Simulation summary

formula & space group & functional & result \\
\hline
ZnGeAsP & I212121, #24 & r2SCAN & unit cell volume 338.6 Å³; number of atoms in the cell 16; volume per atom 21.16 Å³ \\
Zr2PCl2 & P63/mmc, #194 & r²SCAN+rVV10 & unit cell volume (Z = 2) 206.9 Å³ \\
MnCr2SnO6 & R3, #146 & r2SCAN & volume of the unit cell (hexagonal axes) 319.8 Å³; number of formula units Z 3 \\
NiSi2 & Fm-3m & PBEsol & cell volume V 156.5 Å³; number of atoms in the cell 12 \\